1. Pnma NiSi(001) on Pbam Pb3O4(100): r2SCAN+rVV10 with HSE06 band edges (remark: this method failed a lab check: a barrier's change between two metals on one substrate) electron barrier height 0.0126 eV, hole barrier height 1.73 eV
2. Ba<sub>2</sub>OSe (#129): r2SCAN+rVV10 shifted to the HSE06 gap photon energy at which the direct absorption coefficient reaches 1 μm⁻¹ 3.24 eV, calculated absorption edge offset above E<sub>g</sub> 0.21 eV, photon energy at which the direct absorption coefficient reaches 10 μm⁻¹ 3.98 eV, direct contribution to the absorption coefficient at 589 nm 0.00 per μm, ideal solar conversion efficiency of a 0.5 micron thick PV cell without phonon-assisted absorption 2.4 %
3. LuRuSn (#129), on the lattice of LaRuSn: HSE12s density of states N(E) averaged over approximately E<sub>F</sub> ± 0.2 eV 0.608 states/eV per atom
4. EuGe2-type BaSi<sub>2</sub>: MS2 (remark: doubtful: it includes the strain energy of another functional's geometry) enthalpy of formation -0.34 eV per atom; vs experiment: BaSi2 (Pnma): formation enthalpy -36.6 kcal/mol (298 K)